Simulation summary

* TlGdTe$_{2}$ [R$\bar{3}$m]: r²SCAN+rVV10 distance to the next valence band of its spin 0.85 eV
* KNiVO4·H2O [Pmn21]: r²SCAN+U distance to the next valence band of its spin 0.15 eV
* Rb2ReBr5Cl [I4mm]: r²SCAN+rVV10 distance to the next valence band of its spin 0.18 eV
* KLiNpTe$_{3}$ [P2$_{1}$/m]: r²SCAN+rVV10 distance to the next valence band of its spin 0.01 eV
* CsGdZnSe$_{3}$ [Cmcm]: r²SCAN+rVV10 distance to the next valence band of its spin 0.00 eV
* Mg$_{30}$CoAlO$_{32}$ [P4/mmm]: r²SCAN+U distance to the next valence band of its spin 0.16 eV, distance to the valence top of the other spin 0.70 eV
* SrLa$_{2}$IrO$_{6}$ [P2$_{1}$/c]: DFT (r2SCAN) distance to the next valence band of its spin 0.00 eV
* Ba$_{2}$YCu$_{3}$O$_{6}$F [Pmmm]: DFT (r2SCAN) distance to the next valence band of its spin 0.00 eV